We ran r2SCAN+SOC on electrons in the conduction band of Sc2GeO5 [C2/c] and found that its Seebeck coefficient at 300 K (doping 1e+18 per cm³) is -517 μV/K, its Seebeck coefficient at 300 K (doping 1e+19 per cm³) is -322 μV/K and its Seebeck coefficient at 300 K (doping 1e+20 per cm³) is -152 μV/K.
We ran r2SCAN+SOC on positive charge carriers (holes) in Nb3CuO8 [P21/c] (remark: The undoped crystal's own electrons and holes change the coefficient by 10 μV/K or more up to 10¹⁹ per cm³ at 600 K and up to 10²⁰ at 900 K, and the second set's often at heavier doping and lower temperature too. Those values, of which some even have their sign reversed, hang on the gap, and on giving electrons and holes the same relaxation time. r2SCAN usually makes a gap too narrow. HSE06 gives these bands a gap of 1.76 eV; The holes are so heavy that they may hop rather than move in bands, which the calculation assumes) and found that its Seebeck coefficient at 300 K (doping 1e+18 per cm³) is 744 μV/K, its Seebeck coefficient at 300 K (doping 1e+19 per cm³) is 546 μV/K, its Seebeck coefficient at 300 K (doping 1e+20 per cm³) is 347 μV/K and its Seebeck coefficient at 300 K (doping 1e+21 per cm³) is 147 μV/K.
When positive charge carriers (holes) in tetragonal ZrOS [P4/nmm] is calculated with r2SCAN+SOC, the Seebeck coefficient at 300 K (doping 1e+18 per cm³) is 453 μV/K, the Seebeck coefficient at 300 K (doping 1e+19 per cm³) is 264 μV/K, the Seebeck coefficient at 300 K (doping 1e+20 per cm³) is 125 μV/K and the Seebeck coefficient at 300 K (doping 1e+21 per cm³) is 34 μV/K.
We ran HSE06+SOC on electrons in the conduction band of Al2Ca2O5 [Fmmm] and found that its Seebeck coefficient at 300 K (doping 1e+18 per cm³) is -395 μV/K, its Seebeck coefficient at 300 K (doping 1e+19 per cm³) is -205 μV/K and its Seebeck coefficient at 300 K (doping 1e+20 per cm³) is -65 μV/K.
When positive charge carriers (holes) in Pt4BaAs6 [C2/c] is calculated with HSE06+SOC, the Seebeck coefficient at 300 K (doping 1e+18 per cm³) is 449 μV/K, the Seebeck coefficient at 300 K (doping 1e+19 per cm³) is 260 μV/K, the Seebeck coefficient at 300 K (doping 1e+20 per cm³) is 124 μV/K and the Seebeck coefficient at 300 K (doping 1e+21 per cm³) is 32 μV/K.
When electrons in the conduction band of In2Ba3O5Se [P4/mmm] is calculated with r2SCAN+SOC (remark: The undoped crystal's own electrons and holes change the coefficient by 10 μV/K or more up to 10¹⁸ per cm³ at 900 K, and the second set's often at heavier doping and lower temperature too. Those values hang on the gap, and on giving electrons and holes the same relaxation time. r2SCAN usually makes a gap too narrow. HSE06 gives these bands a gap of 1.31 eV), the Seebeck coefficient at 300 K (doping 1e+18 per cm³) is -302 μV/K, the Seebeck coefficient at 300 K (doping 1e+19 per cm³) is -128 μV/K and the Seebeck coefficient at 300 K (doping 1e+20 per cm³) is -34 μV/K.
When electrons in beta-MoO3 [P21/c] is calculated with HSE06+SOC, the Seebeck coefficient at 300 K (doping 1e+18 per cm³) is -617 μV/K, the Seebeck coefficient at 300 K (doping 1e+19 per cm³) is -420 μV/K, the Seebeck coefficient at 300 K (doping 1e+20 per cm³) is -231 μV/K and the Seebeck coefficient at 300 K (doping 1e+21 per cm³) is -61 μV/K.
When holes in MgGeF6 [R-3] is calculated with r2SCAN+SOC (remark: The holes are so heavy that they may hop rather than move in bands, which the calculation assumes), the Seebeck coefficient at 300 K (doping 1e+18 per cm³) is 868 μV/K, the Seebeck coefficient at 300 K (doping 1e+19 per cm³) is 670 μV/K, the Seebeck coefficient at 300 K (doping 1e+20 per cm³) is 472 μV/K and the Seebeck coefficient at 300 K (doping 1e+21 per cm³) is 276 μV/K.
We ran HSE06+SOC on positive charge carriers (holes) in WLaBO6 [P21] and found that its Seebeck coefficient at 300 K (doping 1e+18 per cm³) is 728 μV/K, its Seebeck coefficient at 300 K (doping 1e+19 per cm³) is 530 μV/K, its Seebeck coefficient at 300 K (doping 1e+20 per cm³) is 335 μV/K and its Seebeck coefficient at 300 K (doping 1e+21 per cm³) is 159 μV/K.
When electrons in the conduction band of Cd3O2Cl2 [P21/c] is calculated with r2SCAN+SOC, the Seebeck coefficient at 300 K (doping 1e+18 per cm³) is -314 μV/K, the Seebeck coefficient at 300 K (doping 1e+19 per cm³) is -136 μV/K and the Seebeck coefficient at 300 K (doping 1e+20 per cm³) is -36 μV/K.
When electrons in the conduction band of Mg4Se3S [Pmn21] is calculated with HSE06+SOC, the Seebeck coefficient at 300 K (doping 1e+18 per cm³) is -302 μV/K and the Seebeck coefficient at 300 K (doping 1e+20 per cm³) is -33 μV/K.
When positive charge carriers (holes) in α-BeSO4 is calculated with HSE06+SOC (remark: The holes are so heavy that they may hop rather than move in bands, which the calculation assumes), the Seebeck coefficient at 300 K (doping 1e+18 per cm³) is 847 μV/K, the Seebeck coefficient at 300 K (doping 1e+19 per cm³) is 649 μV/K, the Seebeck coefficient at 300 K (doping 1e+20 per cm³) is 451 μV/K and the Seebeck coefficient at 300 K (doping 1e+21 per cm³) is 255 μV/K.
When positive charge carriers (holes) in SnCdAg2Se2S2 [Fmm2] is calculated with HSE06+SOC, the Seebeck coefficient at 300 K (doping 1e+18 per cm³) is 484 μV/K, the Seebeck coefficient at 300 K (doping 1e+19 per cm³) is 291 μV/K, the Seebeck coefficient at 300 K (doping 1e+20 per cm³) is 128 μV/K and the Seebeck coefficient at 300 K (doping 1e+21 per cm³) is 69 μV/K.
When positive charge carriers (holes) in Zn2Ge3O8 [P4332] is calculated with r2SCAN+SOC, the Seebeck coefficient at 300 K (doping 1e+18 per cm³) is 752 μV/K, the Seebeck coefficient at 300 K (doping 1e+19 per cm³) is 553 μV/K, the Seebeck coefficient at 300 K (doping 1e+20 per cm³) is 356 μV/K and the Seebeck coefficient at 300 K (doping 1e+21 per cm³) is 168 μV/K.
When positive charge carriers (holes) in AgYP2S6 [P-31c] is calculated with r2SCAN+SOC, the Seebeck coefficient at 300 K (doping 1e+18 per cm³) is 711 μV/K, the Seebeck coefficient at 300 K (doping 1e+19 per cm³) is 513 μV/K, the Seebeck coefficient at 300 K (doping 1e+20 per cm³) is 315 μV/K and the Seebeck coefficient at 300 K (doping 1e+21 per cm³) is 126 μV/K.
When electrons in LiGaMo2O8 [P-1] is calculated with r2SCAN+SOC (remark: The electrons are so heavy that they may hop rather than move in bands, which the calculation assumes), the Seebeck coefficient at 300 K (doping 1e+18 per cm³) is -745 μV/K, the Seebeck coefficient at 300 K (doping 1e+19 per cm³) is -546 μV/K, the Seebeck coefficient at 300 K (doping 1e+20 per cm³) is -348 μV/K and the Seebeck coefficient at 300 K (doping 1e+21 per cm³) is -152 μV/K.